DFT results

crystal & space group & functional & remark & result \\
\hline
Ba2GdInTe5 & Cmc21 & vdW-DF3-opt2 & in its own antiferromagnetic order & total magnetic moment 0.00 μB per formula unit \\
MnFe2Co & Fm-3m, cubic & GGA-PBE & - & magnetic moment 7.93 μB per formula unit \\